At the r2SCAN with spin–orbit coupling level, hole carriers in Bi2Pd3Se2 [C2/m, #12] (remark: The undoped crystal's own electrons and holes change the coefficient by 10 μV/K or more up to 10²¹ per cm³ at 300 K, up to 10²¹ at 600 K and up to 10²¹ at 900 K, and the second set's often at heavier doping and lower temperature too. Those values, of which some even have their sign reversed, hang on the overlap, and on giving electrons and holes the same relaxation time. r2SCAN can close a real gap. HSE06 gives these bands no gap) shows a Seebeck coefficient at 300 K (doping 1e+18 per cm³) of -6 μV/K, a Seebeck coefficient at 300 K (doping 1e+19 per cm³) of -6 μV/K, a Seebeck coefficient at 300 K (doping 1e+20 per cm³) of -7 μV/K and a Seebeck coefficient at 300 K (doping 1e+21 per cm³) of -11 μV/K.
At the r2SCAN+rVV10 level, AgTmFr2Cl6 [Fm-3m, #225] shows a mean Bader charge (Fr) of 0.89 e, a mean Bader charge (Ag) of 0.65 e, a mean Bader charge (Tm) of 2.11 e and a mean Bader charge (Cl) of -0.76 e.